RbCaVI₄Cl₂ (space group C2) by PET-OMat-S (machine-learned potential) -> cell volume 737.4 Å³, number of atoms in the cell 18, volume per atom 40.97 Å³
InGaSe2 (space group P63mc) by rev-vdW-DF2 -> cell volume V 219.4 Å³, number of formula units Z 2
CsMnZrS3 (space group Cmcm) by r2SCAN+rVV10 -> volume of the unit cell 588.7 Å³, number of formula units Z 4
Pb2AlTaO6 (space group Fm-3m) by PBEsol -> unit cell volume (Z = 4) 479.7 Å³
SbTaP2I2 (space group P-6m2) by PBE+D3(BJ) -> cell volume (Z = 1) 159.3 Å³
Ti₂CuAuSi₂ (space group P4̄m2) by r2SCAN -> unit-cell volume (Z = 1) 89.52 Å³
Sr₂YBiSe₅ (space group Cmc2₁) by r2SCAN -> cell volume V 1067 Å³, number of atoms in the cell 36
NbCo₃Al₂ (space group P4/mmm) by TM -> conventional cell volume (Z = 1) 72.34 Å³
Sr₂HfPbO₆ (space group P2₁/c) by r2SCAN -> unit cell volume 282.7 Å³, number of atoms in the cell 20
ScSb₃Se₄S₂ (space group Pm) by r2SCAN+D3(BJ)-ATM -> unit cell volume 261.3 Å³, number of atoms in the cell 10
Bi2Te3 (space group R-3m) by r2SCAN+D3(BJ)-ATM+SOC -> unit-cell volume (hexagonal axes, 15 atoms) 524.5 Å³
Fe3P (space group I-4) by BLYP -> unit cell volume 377.6 Å³, number of atoms in the cell 32
Ta₂In (space group I4/mmm) by LDA -> unit cell volume (6 atoms) 110.2 Å³
Mn3Co4Zn (space group R-3m) by r2SCAN -> unit-cell volume (hexagonal axes) 281.4 Å³, number of atoms in the cell 24, volume per atom 11.72 Å³
Li₇Sn₂ (space group Cmmm) by PBE -> unit-cell volume 638.8 Å³, number of formula units Z 4, volume per atom 17.75 Å³
Ca₆PtAg (space group Amm2) by LDA -> conventional cell volume (16 atoms) 464.5 Å³, volume per atom 29.03 Å³
ordered In₀.₅Ga₀.₅P₀.₅Sb₀.₅ (space group Pmm2) by r2SCAN -> unit cell volume (8 atoms) 216.9 Å³
PbPoO₃ (space group Cc) by r2SCAN -> unit cell volume 335.0 Å³, number of formula units Z 4
Mg3Y3ZnSi2 (space group P-62m) by PBEsol -> volume of the unit cell 188.7 Å³, number of atoms in the cell 9
Hf2S3Se (space group Cm) by PBE+D3(BJ) -> cell volume V 265.5 Å³, number of formula units Z 2, volume per atom 22.13 Å³
CuFeCr2O7 (space group P1) by r2SCAN+U -> unit-cell volume 128.7 Å³, number of atoms in the cell 11
L10 NiCu (space group P4/mmm) by r2SCAN -> volume of the unit cell (2 atoms) 21.78 Å³
KLaIrO4 (space group I4mm) by PBEsol -> volume of the conventional unit cell (14 atoms) 190.8 Å³
ZnIn2O4 (space group Cmcm) by HSE06 -> volume of the unit cell 327.1 Å³, number of formula units Z 4, volume per atom 11.68 Å³